DFT results

Compound; Symmetry; Functional; Result
Cl6CsInSn; Pna21, no. 33; HSEsol; "cell volume 1248 Å³; number of formula units Z 4"
Mo2S7SeW2; P3m1, no. 156; PET-OMAD-S+D3(BJ) (machine-learned potential); "cell volume 200.3 Å³; number of atoms in the cell 12"
AlS2SeY4; P2/m, no. 10; DFT-r2SCAN; "cell volume 187.2 Å³; number of formula units Z 1; volume per atom 23.40 Å³"
Ag4Al3Ba4GaMg4; R3m, no. 160; DFT-PBEsol; "cell volume (hexagonal axes) 1351 Å³; number of formula units Z 3"
Ca2Ga3Si; Pmm2; DFT-r2SCAN; "cell volume 133.1 Å³; number of atoms in the cell 6; volume per atom 22.19 Å³"
Cu2F9KRb3; P-3m1, no. 164; DFT-r2SCAN; "cell volume 232.5 Å³; number of formula units Z 1"
AcBiNa2Se4; P2/m, no. 10; DFT-PBEsol; "cell volume 224.1 Å³; number of formula units Z 1; volume per atom 28.02 Å³"
CuNiZn2; Pmmm, no. 47; DFT-PBE; "cell volume (4 atoms) 50.19 Å³; volume per atom 12.55 Å³"